First-principles data

La5NiI5 (space group C2/m) was studied in HSE, where its net magnetic moment equals 0.00 μB/atom.
Within r²SCAN, Hf5Mg3O13 (space group P1) is found to have a net magnetic moment of 0.00 μB/atom.
Within optB86b-vdW, C1b NiMnSb is found to have a net magnetic moment of 1.33 μB/atom. In the lab, NiMnSb (F-43m) shows a saturation moment per atom of 1.33 μB (C1_b half-Heusler).
Within WC, Tl2PdIr2FeTi2 (space group P-4m2) (lattice fixed to that of Ti2FeIr2PdAl2) is found to have a net magnetic moment of 0.08 μB/atom.
NiCo5S8 (space group F-43m) was studied in r²SCAN, where its net magnetic moment equals 0.07 μB/atom.
Pd2MnF8 (space group C2/c) was studied in r2SCAN+U, where its net magnetic moment equals 0.00 μB/atom.
Sn2CuY (space group Cmcm) was studied in r²SCAN, where its net magnetic moment equals 0.00 μB/atom.
ordered CuMg14In0.5Al0.5O16 (space group Cmmm) was studied in r2SCANh, where its net magnetic moment equals 0.00 μB/atom.
ZnCu8Ca7O16 (space group P4mm) was studied in HSE, where its net magnetic moment equals 0.00 μB/atom.
olivine Mn2GeO4 was studied in r2SCAN+U, where its net magnetic moment equals 0.00 μB/atom.
Within r2SCAN+D3(BJ), DySI (space group Pmmn) (remark: not the ground state) is found to have a net magnetic moment of 1.67 μB/atom.
TiSc2Li3S6 (space group C2/m) was studied in r²SCAN, where its net magnetic moment equals 0.00 μB/atom.